Simulation summary

Compound  Space group  Theory  Remark  Result
Zn6MnO8  Fm-3m  hybrid DFT (HSE06)  another spin order may be lower  total spin moment 3.0 μB/formula unit
L12 FePd₃  -  r2SCAN+rVV10  -  total spin moment 4.44 μB/formula unit
ErTaC₂  R3̄m  DFT (r2SCAN)  other calculations of this phase find no net moment  total magnetic moment 2.95 μB per formula unit
BaZnOS (barium zinc oxysulfide)  Cmcm  DFT (r2SCAN)  -  magnetic moment 0.00 μB per formula unit
Zn3BeS4  P-43m  r2SCAN+rVV10  -  net magnetic moment 0.00 μB/formula unit
Fe2KSe2  I4/mmm  hybrid DFT (HSE06)  other calculations of this phase find no net moment  magnetic moment 7.0 μB/formula unit
Li₃GeTeSe₂  P2₁/c  r2SCAN+rVV10  -  magnetic moment 0.00 μB/formula unit
NiCu₄Sn  P6₃mc  DFT-PBE  -  total spin moment 0.00 μB per formula unit
TaNi₅PtTe₂  C2/m  DFT (r2SCAN)  -  net moment per formula unit 0.00 μB
V₄Pt₂CN  P3̄m1  DFT (r2SCAN)  the magnetic order is undecided  magnetic moment 0.00 μB per formula unit
ScSe (scandium monoselenide)  P6̄m2  DFT (r2SCAN)  -  total spin moment 0.9 μB/formula unit
Lu2MgHfO6  R3  DFT (r2SCAN)  -  total magnetic moment 0.00 μB per formula unit
Cr₂VMoO₆  R3  r2SCAN+U  -  total spin moment per formula unit 1.0 μB
Cs₂LiAlI₆  Fm3̄m  r2SCAN+rVV10  -  total magnetic moment 0.00 μB/formula unit
NbFe₄Al₈  I4/mmm  DFT (r2SCAN)  -  total magnetic moment 6.82 μB/formula unit
Ti₄V₇MoO₂₈  P1  HSEsol  -  magnetic moment 1.00 μB per formula unit
Y₂PI₂  P3̄m1  r2SCAN+rVV10  -  magnetic moment per formula unit 0.00 μB
La2YCu3O8  P4/mmm  DFT (r2SCAN)  -  total spin moment per formula unit 0.00 μB
MnTe (manganese telluride)  I4/m  DFT-PBEsol  another spin order may be lower  magnetic moment 2.62 μB per formula unit
CaSnO3  Pnma  hybrid DFT (HSE06)  -  net magnetic moment per f.u. 0.00 μB
RbNiF₃ (rubidium nickel fluoride)  P6₃/mmc  r2SCAN+U  -  net moment 0.00 μB/formula unit
La₃Pd₁₅Bi₂  P6₃/mmc  DFT (r2SCAN)  -  magnetic moment 0.00 μB per formula unit
MnNiTe₂  R3̄m  AM05  doubtful; another spin order may be lower  magnetic moment per formula unit 3.30 μB
Ca₂MgN₂  I4/mmm  DFT-PBE  -  magnetic moment 0.00 μB per formula unit
Zn₂Ni₂TiSiO₈  Imm2  hybrid DFT (HSE06)  another spin order may be lower  net magnetisation 4.00 μB per formula unit
KNbSiO₅  P4₁  DFT (r2SCAN)  -  magnetic moment 0.00 μB/formula unit
NbFeSe₂  P2₁/c  HSE06+D3(BJ)  other calculations of this phase find no net moment  total spin moment 1.97 μB per formula unit
CrZrSbO₆  P4₂nm  r2SCAN+U  -  net magnetisation 0.00 μB per formula unit
BeZnSi₂P₄  I4̄  DFT (r2SCAN)  -  total spin moment per formula unit 0.00 μB
RbNaCa₂Re₂O₁₀  P4/nmm  DFT (r2SCAN)  -  net moment per formula unit 0.00 μB
Rb3Zn2PdF9  P-3m1  DFT (r2SCAN)  -  total spin moment per formula unit 0.00 μB
MnFeNi₄Pt₂  P4̄m2  DFT (r2SCAN)  another spin order may be lower  magnetic moment 10.73 μB/formula unit